Simulation summary

ZnGe5As2 (space group #115), temperature: 300; Boltzmann equation in PET-MAD, on a structure that the potential relaxed and DFT didn't (remark: without scattering by electrons); κph,b (300 K, MLIP + BTE): 30.52 W/(m K); lattice thermal conductivity along the c axis at 300 K (BTE, MLIP): 22.50 W/(m K)